First-principles data

Q: What does r2SCAN meta-GGA give for Mg5Zr3 (I4/mmm, no. 139)?
A: The cell volume V is 354.2 Å³ and the number of atoms in the cell is 16.

Q: What does r2SCAN meta-GGA give for BaSrGa2Ge2 (P63/mmc, no. 194)?
A: The cell volume V (12 atoms) is 316.7 Å³ and the volume per atom is 26.39 Å³.

Task: estimate the optB88-vdW result for Zr2S3Se (P3m1).
Answer: cell volume V 141.0 Å³ and number of formula units Z 1

Q: What does r2SCAN meta-GGA give for RbSr2La2BiCu3O10 (P-1, no. 2)?
A: The cell volume V (Z = 2) is 576.1 Å³.

Task: estimate the r²SCAN+rVV10 result for SbSe3 (P21, no. 4).
Answer: cell volume V (16 atoms) 460.0 Å³

Q: What does r2SCAN meta-GGA give for Sm3GeC (Pm-3m)?
A: The cell volume V is 120.7 Å³ and the number of formula units Z is 1.

Task: estimate the optB88-vdW result for K2SeI4 (I4/mmm, no. 139).
Answer: cell volume V 589.3 Å³, number of atoms in the cell 14 and volume per atom 42.09 Å³

Q: What does RPBE give for fcc PdH?
A: The cell volume V (8 atoms) is 72.16 Å³ and the volume per atom is 9.020 Å³.

Q: What does r2SCAN meta-GGA give for TiMoN2 (P-6m2)?
A: The cell volume V (4 atoms) is 39.32 Å³ and the volume per atom is 9.830 Å³.

Task: estimate the PET-OMAD-S (machine-learned potential) result for Cu2ZnPbS4 (I-4, no. 82).
Answer: cell volume V (16 atoms) 322.4 Å³

Q: What does SevenNet-l3i5 (machine-learned potential) give for VAg3 (I4/mmm, no. 139) (remark: not the ground state)?
A: The cell volume V (Z = 2) is 139.9 Å³ and the volume per atom is 17.49 Å³.

Q: What does r2SCAN meta-GGA give for Ga11SiO18 (Cm, no. 8)?
A: The cell volume V is 635.4 Å³ and the number of atoms in the cell is 60.

Task: estimate the DFT (PBE) result for ScFe2Si2 (I4/mmm, no. 139).
Answer: cell volume V 139.7 Å³ and number of atoms in the cell 10

Task: estimate the DFT (PBEsol) result for Cu3SbS4 (P-43m).
Answer: cell volume V 151.7 Å³ and number of atoms in the cell 8

Task: estimate the r2SCAN meta-GGA result for Ta4Re (I4/m, no. 87).
Answer: cell volume V 172.6 Å³ and number of formula units Z 2

Task: estimate the DFT (PBEsol) result for Ti2Nb2C3 (R-3m, no. 166).
Answer: cell volume V (hexagonal axes) 243.0 Å³ and number of atoms in the cell 21

Task: estimate the DFT (PBEsol) result for Ti3Tc2 (I4/mmm, no. 139).
Answer: cell volume V (10 atoms) 149.4 Å³

Q: What does DFT (PBEsol) give for ZnHgTe2 (P4/mmm, no. 123)?
A: The cell volume V is 100.4 Å³ and the number of formula units Z is 1.

Task: estimate the r2SCAN meta-GGA result for rutile NiF2.
Answer: cell volume V 66.15 Å³, number of atoms in the cell 6 and volume per atom 11.03 Å³

Task: estimate the r2SCAN meta-GGA result for Li2InSi (F-43m, no. 216).
Answer: cell volume V (Z = 4) 288.8 Å³

Task: estimate the DFT (PBEsol) result for LaInN2 (P4/mmm, no. 123).
Answer: cell volume V (4 atoms) 62.86 Å³

Task: estimate the HSE06 hybrid DFT result for ScFe (Pm-3m) (remark: doubtful).
Answer: cell volume V (Z = 1) 35.91 Å³ and volume per atom 17.96 Å³

Q: What does r2SCAN meta-GGA give for Rb3KCu2As2 (Pm, no. 6)?
A: The cell volume V is 242.4 Å³ and the number of formula units Z is 1.

Q: What does r2SCAN meta-GGA give for RbCo2F7 (P4/mbm, no. 127)?
A: The cell volume V (20 atoms) is 282.2 Å³.